DFT results

When Zn5Dy4Ge6 [Cmc2_1, orthorhombic] is calculated with DFT (r2SCAN), the average volume of dysprosium atoms by Bader partitioning is 17.2 Å³, the average volume of zinc atoms by Bader partitioning is 15.7 Å³ and the average volume of germanium atoms by Bader partitioning is 24.7 Å³.
We ran DFT (r2SCAN) on Sn3RhRu2Sc3 [P-62m, hexagonal] and found that its average volume of scandium atoms by Bader partitioning is 11.0 Å³, its average volume of ruthenium atoms by Bader partitioning is 24.4 Å³, its average volume of rhodium atoms by Bader partitioning is 20.4 Å³ and its average volume of tin atoms by Bader partitioning is 21.7 Å³.
We ran r2SCAN+rVV10 on AgRb3Cs2Cl6 [C2/m, monoclinic] and found that its average volume of cesium atoms by Bader partitioning is 38.8 Å³, its average volume of rubidium atoms by Bader partitioning is 29.2 Å³, its average volume of silver atoms by Bader partitioning is 24.7 Å³ and its average volume of chlorine atoms by Bader partitioning is 37.3 Å³.
When GaRb3S3 [C2/m, monoclinic] is calculated with r2SCAN+rVV10, the average volume of rubidium atoms by Bader partitioning is 29.3 Å³, the average volume of gallium atoms by Bader partitioning is 13.0 Å³ and the average volume of sulfur atoms by Bader partitioning is 37.6 Å³.
When VO(PO4) [P42/mbc] is calculated with DFT (r2SCAN), the average volume of vanadium atoms by Bader partitioning is 7.0 Å³, the average volume of phosphorus atoms by Bader partitioning is 2.7 Å³ and the average volume of oxygen atoms by Bader partitioning is 15.9 Å³.
We ran r2SCAN+U on CrNiSbO6 [P4_2nm, tetragonal] and found that its average volume of nickel atoms by Bader partitioning is 8.2 Å³, its average volume of chromium atoms by Bader partitioning is 6.5 Å³, its average volume of antimony atoms by Bader partitioning is 8.9 Å³ and its average volume of oxygen atoms by Bader partitioning is 11.5 Å³.
When CdBa2PoO6 [Fm-3m, cubic] is calculated with DFT (r2SCAN), the average volume of barium atoms by Bader partitioning is 23.6 Å³, the average volume of cadmium atoms by Bader partitioning is 12.9 Å³, the average volume of polonium atoms by Bader partitioning is 11.2 Å³ and the average volume of oxygen atoms by Bader partitioning is 14.1 Å³.
When CrMgCs2S4 [Fddd, orthorhombic] is calculated with r2SCAN+rVV10, the average volume of cesium atoms by Bader partitioning is 39.6 Å³, the average volume of magnesium atoms by Bader partitioning is 6.0 Å³, the average volume of chromium atoms by Bader partitioning is 10.5 Å³ and the average volume of sulfur atoms by Bader partitioning is 37.5 Å³.
When ZrRh3B [Pm-3m] is calculated with DFT (r2SCAN), the average volume of zirconium atoms by Bader partitioning is 13.0 Å³, the average volume of rhodium atoms by Bader partitioning is 16.8 Å³ and the average volume of boron atoms by Bader partitioning is 6.0 Å³.
When Nd3Ti4O12 [Pnma] is calculated with r2SCAN+U, the average volume of neodymium atoms by Bader partitioning is 15.6 Å³, the average volume of titanium atoms by Bader partitioning is 7.1 Å³ and the average volume of oxygen atoms by Bader partitioning is 12.9 Å³.
We ran DFT (r2SCAN) on Sn3AgSr [I4mm, tetragonal] and found that its average volume of strontium atoms by Bader partitioning is 22.2 Å³, its average volume of silver atoms by Bader partitioning is 25.4 Å³ and its average volume of tin atoms by Bader partitioning is 31.0 Å³.
When RbCuCdSe2 [Cmme] is calculated with r2SCAN+rVV10, the average volume of rubidium atoms by Bader partitioning is 28.5 Å³, the average volume of copper atoms by Bader partitioning is 18.9 Å³, the average volume of cadmium atoms by Bader partitioning is 19.7 Å³ and the average volume of selenium atoms by Bader partitioning is 34.2 Å³.
When ZrTiPd4 [Cmcm] is calculated with DFT (r2SCAN), the average volume of zirconium atoms by Bader partitioning is 13.1 Å³, the average volume of titanium atoms by Bader partitioning is 10.3 Å³ and the average volume of palladium atoms by Bader partitioning is 18.2 Å³.
When Yb4Ra3O9 [R32, rhombohedral] is calculated with DFT (r2SCAN), the average volume of radium atoms by Bader partitioning is 28.0 Å³, the average volume of ytterbium atoms by Bader partitioning is 12.4 Å³ and the average volume of oxygen atoms by Bader partitioning is 15.0 Å³.
When GaMgF6 [Fm-3m, cubic] is calculated with DFT (r2SCAN), the average volume of magnesium atoms by Bader partitioning is 4.4 Å³, the average volume of gallium atoms by Bader partitioning is 6.3 Å³ and the average volume of fluorine atoms by Bader partitioning is 15.6 Å³.
We ran r2SCAN+rVV10 on KCmGeS4 [P21] and found that its average volume of potassium atoms by Bader partitioning is 21.6 Å³, its mean Bader volume per curium atom is 19.5 Å³, its average volume of germanium atoms by Bader partitioning is 12.1 Å³ and its average volume of sulfur atoms by Bader partitioning is 31.1 Å³.
When ZnAgLaSr [P4mm, tetragonal] is calculated with DFT (r2SCAN), the average volume of strontium atoms by Bader partitioning is 22.1 Å³, the average volume of lanthanum atoms by Bader partitioning is 25.3 Å³, the average volume of silver atoms by Bader partitioning is 34.4 Å³ and the average volume of zinc atoms by Bader partitioning is 31.8 Å³.
We ran r2SCAN+rVV10 on CaLa3Y2Te6 [C2/m] and found that its average volume of calcium atoms by Bader partitioning is 14.3 Å³, its average volume of lanthanum atoms by Bader partitioning is 24.9 Å³, its average volume of yttrium atoms by Bader partitioning is 17.5 Å³ and its average volume of tellurium atoms by Bader partitioning is 42.6 Å³.
When C17H13ClN2O [P-1, triclinic] is calculated with r2SCAN+rVV10, the average volume of carbon atoms by Bader partitioning is 10.6 Å³, the average volume of hydrogen atoms by Bader partitioning is 6.0 Å³, the average volume of oxygen atoms by Bader partitioning is 16.4 Å³, the average volume of nitrogen atoms by Bader partitioning is 13.6 Å³ and the average volume of chlorine atoms by Bader partitioning is 30.9 Å³.
We ran DFT (r2SCAN) on Cu2YLaGe2 [P-3m1, trigonal] and found that its average volume of lanthanum atoms by Bader partitioning is 22.6 Å³, its average volume of yttrium atoms by Bader partitioning is 15.4 Å³, its average volume of copper atoms by Bader partitioning is 17.4 Å³ and its average volume of germanium atoms by Bader partitioning is 25.1 Å³.
We ran DFT (r2SCAN) on CuRhV6 [Pm-3, cubic] and found that its average volume of vanadium atoms by Bader partitioning is 11.5 Å³, its average volume of rhodium atoms by Bader partitioning is 20.2 Å³ and its average volume of copper atoms by Bader partitioning is 15.7 Å³.
We ran DFT (r2SCAN) on SnRh [P6/mmm, hexagonal] and found that its average volume of rhodium atoms by Bader partitioning is 18.0 Å³ and its average volume of tin atoms by Bader partitioning is 20.8 Å³.
When V2WO6 [P42/mnm] is calculated with r2SCAN+U, the average volume of vanadium atoms by Bader partitioning is 7.8 Å³, the average volume of tungsten atoms by Bader partitioning is 8.5 Å³ and the average volume of oxygen atoms by Bader partitioning is 12.0 Å³.
We ran DFT (r2SCAN) on Ti4CN2 [Cmcm] and found that its average volume of titanium atoms by Bader partitioning is 9.3 Å³, its average volume of carbon atoms by Bader partitioning is 14.3 Å³ and its average volume of nitrogen atoms by Bader partitioning is 11.2 Å³.